Calculated properties

Formula, Symmetry, Case, lab value, Functional, Remark, Result
MgY4In3, I4/mmm, "(100) surface, 7.9 Å film", -, N12, -, DOS within ~0.2 eV of EF 1.123 states/eV per atom
FrMnF4·2H2O, C2/c, -, -, r2SCAN+U, -, magnetization 0.29 T
AlCoCuO4, P4122, absolute temperature 300 K, -, r2SCAN+U, -, median mean free path of heat carriers 160 nm; v_median of heat-carrying phonons 4.2 km s⁻¹; median relaxation time τ of the heat carriers 35 ps
Cr2GaC (chromium gallium carbide), R-3m, -, -, r²SCAN, -, lightness (L*) 77; a* coordinate in CIELAB color space 2; b* value 4; chroma (C*ab) 5
Ho2Zn(SO4)2(TeO3)2, P-1, -, -, r²SCAN, -, K/μ 1.62; vl 4.21 km s⁻¹; speed of sound (transverse waves) 2.45 km s⁻¹; average sound speed v_avg 2.71 km s⁻¹; Debye temperature 340 K; minimum lattice thermal conductivity 0.90 W m⁻¹ K⁻¹
Pb2SrCs3Cl9, P-3m1, -, -, r2SCAN+rVV10, -, E_hull 36 meV atom⁻¹; cohesive energy (E_coh) 3.58 eV per atom; mass density 3.78 g cm⁻³; E_form (SOC) -2.052 eV per atom
Au2BaSiSe4, I222, -, -, r2SCAN+rVV10, -, K/μ 3.19; vl 2.71 km s⁻¹; speed of sound (transverse waves) 1.27 km s⁻¹; average sound speed v_avg 1.43 km s⁻¹; Debye temperature 142 K; minimum lattice thermal conductivity 0.32 W m⁻¹ K⁻¹
Ti3CO3 (001), P21/m, TiO2 termination above Ti2C, -, r²SCAN, -, mean tensile surface stress (τ11 + τ22)/2 0.3 N/m
C6H3Cl2OTl, P21/c, "C vacancy, site 4e at 0.46 0.19 0.6, in equilibrium with the phases into which the crystal would decompose", -, r2SCAN+rVV10 with HSE06 band edges, further charges may be stable, charge-state +2 formation energy (EF at the VB maximum) 1.22 eV; charge-state +1 formation energy (EF at the VB maximum) 0.36 eV; charge-state 0 formation energy (EF at the VB maximum) 0.80 eV
Cu2Tl2RbBr7, R32, -, -, r2SCAN+rVV10, -, magnetization 0.056 T; spin polarisation at the Fermi level -95 %
Co3MnB2, Fmm2, -, -, r²SCAN, -, total magnetic moment per atom 1.1 μ_B/atom
Fe4Pt3Mn, Pmmm, -, -, r2SCAN+SOC, -, DOS within ~0.2 eV of EF 0.576 states/eV per atom; largest local spin magnetic moment μ_spin 3.677 μ_B; largest orbital moment magnitude on any atom 0.069 μ_B
Cu2PtMn, P4/mmm, -, -, LDA, -, elastic stiffness coefficient c12 162.1 GPa; elastic stiffness coefficient c13 169.1 GPa; elastic stiffness coefficient c33 254.7 GPa; elastic stiffness coefficient c44 117.1 GPa; largest local spin magnetic moment μ_spin 3.711 μ_B; magnetocrystalline anisotropy energy (positive for an easy axis) -0.331 meV atom⁻¹
CdLa2Ba, P4mm, -, -, HSE, -, lowest zone-centre optic mode frequency (negative when imaginary) 52.12 cm⁻¹
Fe4Mn3F18, I-43m, start: r²SCAN, -, G₀W₀@r2SCAN, -, "fundamental gap from single-shot GW on top of r²SCAN 4.34 eV; minimum direct quasiparticle gap within a single spin channel (G_0W_0, r²SCAN starting point) 4.35 eV; CBM spin splitting (G0W0, r²SCAN starting point) 2.89 eV; valence band edge spin splitting (G0W0 on r2SCAN) 0.84 eV"
Sc2O2Se, P63/mmc, hole transport, -, r2SCAN with spin–orbit coupling, -, thermopower at room temperature for a doping level of 1e+18 cm⁻³ 459 μV/K; thermopower at room temperature for a doping level of 1e+19 cm⁻³ 266 μV/K; thermopower at room temperature for a doping level of 1e+20 cm⁻³ 108 μV/K; thermopower at room temperature for a doping level of 1e+21 cm⁻³ 41 μV/K
ZnCuNiY, R3m, -, -, r²SCAN, -, atomic volume 17 Å³ per atom
Th3Si2, P4/mbm, -, formation enthalpy -0.5796 eV/atom (298 K), optB88-vdW, -, formation energy from the elements -0.6 eV per atom
ε-indium monoselenide, -, -, -, r2SCAN+rVV10, -, In RMS displacement per axis at 0 K 0.043 Å; Se RMS displacement per axis at 0 K 0.045 Å
KGaBr4, R3c, -, -, r2SCAN+rVV10, -, closest Ga–Br contact distance 2.33 Å; closest K–Br contact distance 3.27 Å
V5Cs2O13, I4mm, -, -, r2SCAN+U, -, lowest optical phonon frequency ω_opt(Γ) 35 cm⁻¹
B2 BeCu, -, -, -, r²SCAN, -, plasma energy 9.73 eV; rms Fermi velocity ⟨v_F²⟩^(1/2) 12.2 ×10⁵ m/s; electrical resistivity times electron MFP 6.34 ×10⁻¹⁶ Ω m²
Ga2VTi3N2, P3m1, -, -, r²SCAN, -, formation energy from the elements -1.2 eV per atom
CeKRbBr6, P-31c, -, -, r2SCAN+rVV10, -, closest Ce–Br contact distance 2.79 Å; closest K–Br contact distance 3.26 Å; closest Rb–Br contact distance 3.38 Å
amorphous Si78Sc13Ti9 oxide, -, -, -, HSE, a learned potential made the glass, computed Eg including tail states 4.819 eV
Ba4AgAu, P4/mmm, -, -, r²SCAN, -, formation energy from the elements -0.3 eV per atom
TaCrCuS4, Imma, -, -, r²SCAN, -, computed Eg (with SOC) 0.00 eV
HgMgO2, R-3m, -, -, r²SCAN, -, average sound velocity vm 1.69 km s⁻¹; maximum sound velocity over all directions 7.36 km s⁻¹; minimum acoustic velocity v_min over all propagation directions 0.67 km s⁻¹; Zac (polycrystalline) 34.2 MRayl; minimum lattice thermal conductivity at room temperature (Cahill model) 0.74 W m⁻¹ K⁻¹
Al3RuLa3Si2, P-62m, -, -, r²SCAN, -, shear elastic modulus 45.1 GPa; Young's modulus 113 GPa; Poisson's ratio 0.26; mass density 5.47 g cm⁻³; bulk modulus under hydrostatic loading 74.7 GPa; A^U 1.4
2H-vanadium ditelluride, -, -, -, r2SCAN+rVV10, -, "ε″ (interband, 3 eV) 18; ε″ (interband, 5 eV) 5.5"
patronite VS4, C2/c, "(10-1) surface, ending in S (out of 3 S) over 2 S (out of 3 S) and S", -, r2SCAN+rVV10, -, mean tensile surface stress (τ11 + τ22)/2 0.1 N/m
PtTe, R-3m, -, -, HISS, -, DOS within ~0.4 eV of EF 0.361 states/eV per atom